Mg2SiSe4 in Pnma, N on Se's site, site 4c at 0.07 0.25 0.74, in the growth that favours it most by r2SCAN with HSE06 band edges (remark: further charges may be stable) → charge-state +1 formation energy (E_F at the VB maximum) 3.13 eV, charge-state 0 formation energy (E_F at the VB maximum) 2.78 eV, charge-state -1 formation energy (E_F at the VB maximum) 3.38 eV
a-ZrO2, arsenic substituting for zirconium, averaged over sites, E_F = E_VBM, chemical potentials from black As and ω-Zr by DFT-r2SCAN (remark: the same calculation in HSE06 failed its lab check; a learned potential made the glass) → E_form for charge state +1 6.11 eV, E_form for charge state 0 8.61 eV, E_form for charge state -1 9.90 eV